Calculated properties

formula	symmetry	method	result
orthorhombic Y2PdGa	Imma, orthorhombic	DFT-r2SCAN	net magnetic moment 0.00 μB/formula unit
TiO2-OI	Pbca	DFT-HSE06	magnetic moment per formula unit 0.00 μB
trigonal MnGeI	P-3m1, trigonal	r²SCAN+rVV10	net moment 0.00 μB/formula unit
K3LiMgNiAs2S2	P2221	DFT-r2SCAN	total magnetic moment 0.00 μB/formula unit